[DFT-r2SCAN] TlAgCdTe3 in Cm: total spin moment = 0.00 μB/formula unit
[DFT-r2SCAN] monoclinic AuHf₂(PO₄)₃ in C2: total spin moment = 0.00 μB per formula unit
[DFT-PBE] rhombohedral RbGeF₃ in R3m: magnetic moment = 0.00 μB per formula unit
[r2SCAN+U] triclinic Zn₂V₄O₉ in P1̄: net magnetic moment per formula unit = 6.0 μB
[DFT-r2SCAN] soluble anhydrite (CaSO₄) in P6₂22: total spin moment per formula unit = 0.00 μB
[rev-vdW-DF2] trigonal HgZrS₂ in P3̄m1: net magnetic moment = 0.00 μB/formula unit
[DFT-r2SCAN] tetragonal AgGa₃As₂Se₂ in P4̄m2: magnetic moment = 0.00 μB per formula unit
[r2SCAN+U] Sr2MnTiO6 in Pm-3m: total spin moment = 1.5 μB per formula unit
[DFT-r2SCAN] Sc4Co2Ru in R-3m: magnetic moment per formula unit = 0.00 μB
[revTPSS] hexagonal Sc₂NbAlC₂ in P6₃/mmc: magnetic moment = 0.00 μB/formula unit
[DFT-PBEsol] orthorhombic YRuH₃ in Cmcm: total spin moment = 0.00 μB per formula unit
[DFT-PBEsol] cubic Ba₂MoWO₆ in Fm3̄m: net magnetic moment per formula unit = 0.5 μB
[PBEsol+SOC] monoclinic V₂MnBr₆ in C2/m (remark: not the ground state): net moment = 11.00 μB per formula unit
[r2SCAN+U] orthorhombic VBr₂Cl in Fddd: magnetic moment = 0.00 μB per formula unit
[DFT-r2SCAN] trigonal CaLaPt₂Sb₂ in P3̄m1: magnetic moment per formula unit = 0.00 μB
[DFT-HSE06] cubic K₂MnCl₆ in Fm3̄m (remark: other calculations of this phase find no net moment): net moment = 3.00 μB per formula unit